Computed values

film of orthorhombic LiC(101) on hexagonal WSe2(0001) / r2SCAN+rVV10 / work of separation 0.278 J m-2 / smallest cross-interface atomic separation 3.02 Å / interface dipole potential step ΔV -0.239 eV
monoclinic potassium aluminum arsenide K3Al2As3 (P21/m), substitutional selenium on the arsenic site (Se_{As}), Wyck. 2e, frac. coords 0.67 0.25 0.26, defect's lowest-energy growth limit / r2SCAN+rVV10 with HSE06 band edges / formation energy (E_F = E_g/2) 0.48 eV
Ca2MgAuN (P4/mmm) / r2SCAN / DOS at the Fermi level (SOC included) 0.34 per eV per atom
tetragonal RbKCd2Cl4Br2 (I4/mmm) / PET-MAD-S 1.6 (machine-learned potential) / atomic volume 29.8 Å³/atom
monoclinic thallium mercury manganese chloride TlHgMnCl5 (C2/c) / r2SCAN+U+rVV10 / density of states effective mass for electrons 2.1 m_0 / conduction-band effective DOS at 300 K 7.6e+19 per cm³ / energy separation to the next conduction band of the same spin 0.09 eV / m_h* 3.2 m_0 / density of states effective mass of holes 4.2 m_0 / N_V (300 K) 2.2e+20 per cm³
tetragonal cobalt telluride CoTe (I-4m2) / r2SCAN / DOS within ~0.4 eV of E_F 1.182 states/eV per atom
tetragonal Ta-W-Mo compound TaW2Mo (P4mm) / PBEsol / atomic volume 16.0 Å³/atom
rhombohedral ScSbNi2O6 (R3), -1.5% biaxial strain in (11-20), no Poisson relaxation / evGW0@r2SCAN (remark: not the ground state; doubtful: the step to a band edge, which was taken from another method's bands, may not hold here) / computed E_gap 4.43 eV